First-principles data

formula & functional & remark & hole barrier from the lower sheet into the upper [eV] \\
\hline
1L-CaI$_{2}$/1L-SbI$_{3}$ & r²SCAN+rVV10 with HSE06 band edges & this method failed a lab check: barrier for holes & 0.638 \\
1L-GaTe/1L-PbI$_{2}$ & r²SCAN+rVV10 with HSE06 band edges & this method failed a lab check: barrier for holes & -1.159 \\
HfS2 on PtSTe & r²SCAN+rVV10 with HSE06 band edges & unreliable, as it has next to no gap; this method failed a lab check: barrier for holes & 1.74 \\
1L-GaS/1L-WTeS & r²SCAN+rVV10 with HSE06 band edges & this method failed a lab check: barrier for holes & 0.795 \\
InOCl on GeS & r²SCAN+rVV10 with HSE06 band edges & this method failed a lab check: barrier for holes & 3.22 \\
HfSe2 on SiH & r²SCAN+rVV10 with HSE06 band edges & this method failed a lab check: barrier for holes & 0.348 \\